DFT results

Crystal	Symmetry	Theory	Remark	Intrinsic Seebeck coefficient at 300 K with DOS scattering [μV K⁻¹]	Intrinsic Seebeck coefficient at 600 K with DOS scattering [μV K⁻¹]	Intrinsic Seebeck coefficient at 900 K with DOS scattering [μV K⁻¹]
CrP2	C2/m, #12	r2SCAN with spin–orbit coupling	The undoped crystal's own electrons and holes change the coefficient by 10 μV/K or more up to 10²¹ per cm³ at 300 K, up to 10²¹ at 600 K and up to 10²¹ at 900 K, and the second set's often at heavier doping and lower temperature too. Those values hang on the overlap, and on giving electrons and holes the same relaxation time. r2SCAN can close a real gap. HSE06 gives these bands no gap	7	6	1